Calculated properties

| compound | space group | case | functional | γ [mJ/(mol K²)] |
|---|---|---|---|---|
| NiPtTe10 | C2/m | - | PBEsol+DMFT | 14.17 |
| La2NiCuSi4 | Amm2 | under biaxial strain of +2.4% in the (001) plane, other dimensions fixed | PBEsol+DMFT | 5.432 |
| TiTaFeCo | F-43m | (001)-plane biaxial strain: -2% | PBEsol+DMFT | 19.976 |
| (100) SmRu2Ge2 surface | I4/mmm | film thickness 4.2 Å | PBEsol+DMFT | 24.955 |
| Lu2Ni2In | - | (100) film, about 7 Å thick, with Sc for the outermost Lu | PBEsol+DMFT | 5.950 |
| NbPt | Pmma | (100) surface, 4.6 Å film | PBEsol+DMFT | 7.858 |
| HfCoGe2 | P4/nmm | - | PBEsol+DMFT | 6.144 |
| hexagonal Fe3Ge | - | - | PBEsol+DMFT | 93.80 |
| FeCo4In5 | P4/mmm | - | PBEsol+DMFT | 62.64 |
| HfCo6Zn5 | - | (010) film, thickness ≈ 12 Å, indexed as {110} in the underlying cubic cell, Li substituted for the outermost Zn | PBEsol+DMFT | 117.90 |
| Fe2Ir4Pt3 | C2/m | in the unit cell of Fe2Ir4Ni3 | PBEsol+DMFT | 46.530 |
| Hf2V2SSe7 | P3m1 | - | PBEsol+DMFT | 44.89 |